Calculated properties

compound, space group, method, real part ε_1 of the complex permittivity for 633 nm light, ε_2 at 633 nm
tetragonal ScMgGe2, P4/mmm, r2SCAN, -11, 17